DFT results

compound	space group	case	theory	remark	result
Ba₃Y₂O₆	I4/mmm	-	a photovoltaic cell's simulation (drift-diffusion, with HSE06's gap and AMSET on r²SCAN's bands)	-	η_cell under lamp irradiation 0 %
ScNb2Ni9	P4/mmm	-	r2SCAN	-	calculated electronic band gap 0.00 eV
HgCd3Te4	P-4m2	La on Hg's site, in the growth that favours it most	r²SCAN+rVV10 with HSE06 band edges	-	formation energy at the VBM for charge state +1 0.80 eV; formation energy at the VBM for charge state 0 1.91 eV; formation energy at the VBM for charge state -1 3.62 eV
SnPbSi₄C₂Ge₄	Cm	-	LDA	-	density of states within about 0.4 eV of the Fermi energy 0.053 states/eV per atom; ΔE_mix vs. P3m1 SnSi₂CGe₂ and P3m1 PbSi₂CGe₂ -1.185 meV/atom
amorphous hafnium silicon aluminum oxynitride (Si/(Hf+Si+Al) = 0.28, Al/(Hf+Si+Al) = 0.05, N/(N+O) = 0.5)	-	-	r²SCAN+rVV10	a learned potential made the glass	Cahill minimum lattice thermal conductivity at 300 K 0.98 W m-1 K-1; Cahill minimum lattice thermal conductivity κ_min at high temperature 1.1 W m-1 K-1; longitudinal speed of sound 5.19 km s⁻¹; transverse sound velocity 2.81 km s⁻¹
Fe₁₃Co₂	C2/m	-	r2SCAN	-	theoretical density 8.07 g/cm3; decomposition energy (negative if stable) 7 meV/atom; cohesion energy 4.74 eV atom⁻¹; density of states at the Fermi energy 0.67 per eV per atom
InVO₄	Cmcm	negative charge carriers (e⁻)	r²SCAN+SOC	-	(PF/τ)_max (300 K) 11 ×10¹⁰ W/(m K² s); (PF/τ)_max (600 K) 23 ×10¹⁰ W/(m K² s); (PF/τ)_max (900 K) 28 ×10¹⁰ W/(m K² s)
YSc₂GaN₄	Cmmm	-0.8% (001) biaxial strain	r2SCAN	-	lowest zone-centre optic mode frequency (negative when imaginary) 79.10 cm^-1
Cu3AgSn5	I-4m2	on the lattice of Cu3AgIn5	PBEsol	doubtful	density of states within about 0.2 eV of the Fermi energy 0.344 states/eV per atom
ZnPtTeO₆	P-31c	at 300 kelvin	r2SCAN	-	lattice thermal conductivity along the a axis 12 W m-1 K-1; lattice thermal conductivity along the b axis 12 W m-1 K-1; lattice thermal conductivity κl in the c direction 5.3 W m-1 K-1
C₈H₂₀Br₂CoN₄O₄	P2₁/c	-	r²SCAN+rVV10	-	E above hull 336 meV/atom; cohesion energy 4.01 eV atom⁻¹; theoretical density 1.92 g/cm3
ordered ScIn₀.₅Al₀.₅	I4/mmm	-	r2SCAN	-	Sc 3d partial density of states at the Fermi level per eV per Sc atom 0.78; In 5s partial density of states at the Fermi level per eV per In atom 0.007; In 5p partial density of states at the Fermi level per eV per In atom 0.20; Al 3p partial density of states at the Fermi level per eV per Al atom 0.18
antiperovskite Pr3InN	Pm-3m	-	r²SCAN+rVV10	-	Pr 5d partial density of states at the Fermi level per eV per Pr atom 0.55; In 5s partial density of states at the Fermi level per eV per In atom 0.00; In 5p partial density of states at the Fermi level per eV per In atom 0.014; N 2p partial density of states at the Fermi level per eV per N atom 0.047
Ca₂Ir₂Al₃	C2/m	-	r2SCAN	-	iridium 5d occupation number per atom 8.4; occupied Ir 5d band center relative to the Fermi level -2.74 eV; aluminum 3p occupation number per atom 2.4; occupied Al 3p band center relative to the Fermi level -3.20 eV
orthorhombic Sb₂S₃	-	Cl_S defect, 4c site (0.38, 0.25, 0.56), most favorable growth conditions for this defect	r²SCAN+rVV10 with HSE06 band edges	-	formation energy at the VBM for charge state +1 -0.83 eV; formation energy at the VBM for charge state 0 0.91 eV; formation energy at the VBM for charge state -1 1.99 eV
Sc₅HfIr₆	Immm	-	r2SCAN	-	E_f -1.10 eV atom⁻¹